Ta3Mo5 [Im-3m], neutral Mo vacancy (next to 8 Mo), 32-atom cell by DFT (r2SCAN) → average outward displacement of the defect's nearest neighbors -0.011 Å, largest atomic shift in the host crystal 0.011 Å
Sc2S [No. 186], neutral Vac_Sc defect (site 1 of 2), 24-atom supercell by DFT (r2SCAN) → average outward displacement of the defect's nearest neighbors -0.066 Å, largest atomic shift in the host crystal 0.076 Å
AlIn5As2Sb4 [No. 25], neutral Vac_In defect (site 1 of 5), 24-atom supercell by DFT (PBEsol) → average outward displacement of the defect's nearest neighbors -0.138 Å, largest atomic shift in the host crystal 1.127 Å
PdPt3Te8 [No. 12], neutral Vac_Te defect (site 2 of 3), 36-atom supercell by DFT (r2SCAN) → average outward displacement of the defect's nearest neighbors 0.093 Å, largest atomic shift in the host crystal 0.156 Å